{"compound": "SrPd3", "space_group": "R-3m", "method": "DFT-r2SCAN", "elastic shear modulus [GPa]": 36.7, "modulus of elasticity in tension [GPa]": 98.5, "Poisson's ratio σ": 0.34, "crystallographic density D_x [g/cm^3]": 8.73, "inverse volume compressibility [GPa]": 104, "universal anisotropy factor A_U": 0.18}
{"compound": "DyTiSi", "space_group": "P4/nmm, #129", "method": "DFT-r2SCAN", "elastic shear modulus [GPa]": 60.1, "modulus of elasticity in tension [GPa]": 149, "Poisson's ratio σ": 0.24, "crystallographic density D_x [g/cm^3]": 6.43, "inverse volume compressibility [GPa]": 94.7, "universal anisotropy factor A_U": 0.71}
{"compound": "Cs3InBi2", "space_group": "Ibam", "method": "r2SCAN+rVV10", "elastic shear modulus [GPa]": 5.9, "modulus of elasticity in tension [GPa]": 15.1, "Poisson's ratio σ": 0.28, "crystallographic density D_x [g/cm^3]": 5.35, "inverse volume compressibility [GPa]": 10.9, "universal anisotropy factor A_U": 0.78}
{"compound": "Hf2MoAl", "space_group": "P4/mmm, #123", "method": "DFT-r2SCAN", "elastic shear modulus [GPa]": 65.9, "modulus of elasticity in tension [GPa]": 170, "Poisson's ratio σ": 0.29, "crystallographic density D_x [g/cm^3]": 10.7, "inverse volume compressibility [GPa]": 136, "universal anisotropy factor A_U": 0.09}
{"compound": "Sr2ZnSb2", "space_group": "Cmc2_1, #36", "method": "r2SCAN+rVV10", "elastic shear modulus [GPa]": 22.1, "modulus of elasticity in tension [GPa]": 55.6, "Poisson's ratio σ": 0.26, "crystallographic density D_x [g/cm^3]": 5.06, "inverse volume compressibility [GPa]": 36.1, "universal anisotropy factor A_U": 1.0}
{"compound": "Ru5GaGe4", "space_group": "P4/mmm, #123", "method": "DFT-r2SCAN", "elastic shear modulus [GPa]": 66.0, "modulus of elasticity in tension [GPa]": 181, "Poisson's ratio σ": 0.37, "crystallographic density D_x [g/cm^3]": 10.6, "inverse volume compressibility [GPa]": 232, "universal anisotropy factor A_U": 2.8}
{"compound": "V3Rh2", "space_group": "I4/mmm, #139", "method": "DFT-r2SCAN", "elastic shear modulus [GPa]": 61, "modulus of elasticity in tension [GPa]": 166}
{"compound": "ZrP2", "space_group": "Pnma", "method": "DFT-r2SCAN", "elastic shear modulus [GPa]": 84.8, "modulus of elasticity in tension [GPa]": 209, "Poisson's ratio σ": 0.23, "crystallographic density D_x [g/cm^3]": 5.03, "inverse volume compressibility [GPa]": 131, "universal anisotropy factor A_U": 0.31, "expt.": "density 5.098 g/cm³ (X-ray)"}